formula	symmetry	functional	result
FeB-type hafnium monosilicide	-	PBEsol	unit cell volume (8 atoms) 133.4 Å³
Bi2Cs2Pt	Cmcm	MACE-MPA-0 (machine-learned potential)	conventional cell volume (Z = 4) 857.7 Å³
Cu6O8Sr5	Im-3m	r2SCAN	unit cell volume (76 atoms) 1113 Å³
YHfPtPd	F-43m	BLYP	cell volume V (16 atoms) 328.4 Å³